First-principles data

Task: estimate the r2SCAN meta-GGA result for Ag5Au5Ga2 [C2/m].
Answer: ⟨q_Bader⟩(Ag) 0.17 e, ⟨q_Bader⟩(Au) -0.42 e and ⟨q_Bader⟩(Ga) 0.64 e

Q: What does r2SCAN meta-GGA give for a neutral vacancy on the Sr sublattice (VSr) in β-SrHfS3 (Sr-rich limit)?
A: The ΔM_tot is 0.0 μ_B.